compound; symmetry; method; net spin moment [μ_B/atom]
B2 C2 Ti2 W1; R-3m, rhombohedral; r2SCAN; 0.00
Ba1 Co3 O6; C2/m, monoclinic; r2SCAN+U; 0.00
IrCo4Ni; C2; BEEF-vdW; 1.30
B2 Mo1 Ta1; P21/m, monoclinic; r2SCAN; 0.00